crystal & symmetry & functional & result \\
\hline
CaSc$_{2}$O$_{4}$ (calcium scandate) & Pnma, No. 62 & r²SCAN & cell volume (28 atoms) 328.7 Å³ \\
Cu-Ce-Bi compound Cu₃CeBi₂ & P3̄m1 & PET-OMat-S (machine-learned potential) & volume of the conventional unit cell (6 atoms) 129.5 Å³ \\
InTl$_{3}$P$_{2}$Sb$_{2}$ & C2, No. 5 & HSE06 & conventional cell volume 501.7 Å³; number of formula units Z 2 \\
SnZnY$_{2}$N$_{4}$ & Pm, No. 6 & r²SCAN & unit cell volume (Z = 1) 126.6 Å³ \\
Ga3InO6 & R3 & r²SCAN & volume of the conventional unit cell (hexagonal axes) 310.4 Å³; number of atoms in the cell 30 \\
CuAlP2S6 & P21/c & r2SCAN+D4 & cell volume (Z = 4) 799.6 Å³ \\
SnGe$_{7}$C$_{4}$ & Cm, No. 8 & GFN1-xTB (tight binding) & volume of the conventional unit cell 397.6 Å³; number of formula units Z 2 \\
MoWNbS$_{6}$ & Cm, No. 8 & GFN1-xTB (tight binding) & cell volume (18 atoms) 301.0 Å³; volume per atom 16.72 Å³ \\
rutile TiO2 & P42/mnm & rigid-ion Morse (force field) & unit cell volume (Z = 2) 62.80 Å³ \\
NZP-type SrZr$_{4}$P$_{6}$O$_{24}$ & - & r²SCAN & conventional cell volume (hexagonal axes, Z = 3) 1551 Å³ \\
scheelite-type yttrium orthovanadate & I4$_{1}$/a, No. 88 & PBEsol & volume of the unit cell 279.2 Å³; number of formula units Z 4; volume per atom 11.63 Å³ \\
Ga3SbAs2 & P3m1 & WC & volume of the conventional unit cell 149.1 Å³; number of atoms in the cell 6 \\